{"compound": "B1 CaS", "system": "+1.2% axial strain in the [001] direction", "method": "GGA-PBEsol", "νH": 0.218, "longitudinal sound velocity vl (polycrystalline) [km s⁻¹]": 6.564, "transverse sound velocity vt of the polycrystalline aggregate [km s⁻¹]": 3.941, "Debye temperature ΘD from the average sound velocity [K]": 459.6}
{"compound": "chalcopyrite ZnGeP2", "space_group": "I-42d", "method": "r²SCAN+rVV10", "conduction-band density of states effective mass [m_e]": 1.08, "lightest principal electron mass [m_e]": 0.31, "heaviest principal electron mass [m_e]": 0.47, "energy separation to the next conduction band at the CBM [eV]": 0.38, "valence-band DOS effective mass [m_e]": 0.52, "mh* along the lightest direction [m_e]": 0.36, "lab value": "hole mass = 0.5 m_e (chalcopyrite)"}
{"compound": "CeRu3C", "space_group": "Pm-3m", "method": "r²SCAN", "net magnetization [μ_B/atom]": 0.0}
{"compound": "Sc3Hf2Se6", "space_group": "C2/m", "method": "r²SCAN+rVV10", "solar absorptance αs (flat surface) [%]": 49, "plasmonic quality factor −ε1/ε2 at 633 nm": 0.76, "reflectivity at 633 nm [%]": 50, "daylight transmittance at a film thickness of 200 nm [%]": 0.0, "polarization contrast in reflectance at 633 nm [points]": 15}
{"compound": "tetragonal AgBaO2", "space_group": "P4/mmm", "method": "r²SCAN", "smallest eigenvalue of the plasma frequency tensor [eV]": 0.41, "solar absorptance αs (flat surface) [%]": 55}
{"compound": "CaPt6B3", "space_group": "P3m1", "method": "r²SCAN", "E_form [eV atom⁻¹]": -0.5}
{"compound": "monoclinic RhTe4Y3", "space_group": "Cc", "method": "HSE", "calculated smallest direct band-gap energy Eg,dir [eV]": 1.05}
{"compound": "monoclinic BaGaHSi", "space_group": "Cm", "method": "PET-OMAD-S (machine-learned potential)", "Voigt–Reuss–Hill shear modulus [GPa]": 36.01, "Hill Young's modulus EH [GPa]": 86.88, "νH": 0.206, "longitudinal sound velocity vl (polycrystalline) [km s⁻¹]": 4.455, "transverse sound velocity vt of the polycrystalline aggregate [km s⁻¹]": 2.710, "Debye temperature ΘD from the average sound velocity [K]": 328.4}